PET-MAD-S 1.6 (machine-learned potential) run on fluorite-type cobalt disilicide in Fm-3m, No. 225, +1% uniaxial strain parallel to [110] finished: strain energy per atom = 0.702 meV/atom, uniaxial stress (tension positive) = 1.861 GPa
r2SCAN run on TiGe in P63/mmc, No. 194 finished: mass density = 4.677 g/cm³, average nearest-neighbour interatomic distance = 2.519 Å, lattice parameter along the a axis = 4.428 Å, unit-cell parameter c = 5.038 Å, ⟨d⟩ from the Ti site to its 4 NNs = 2.538 Å; vs experimental value: TiGe (orthorhombic, Pmm2): density 5.86 g/cm³
HSE06 run on Ba2BiInS5 in Cmc21, No. 36 finished: calculated smallest direct band-gap energy E_g,dir = 2.77 eV
PET-OMat-S (machine-learned potential) run on MgZn2O3 in I-4m2, No. 119 finished: atomic volume = 12.3 Å^3/atom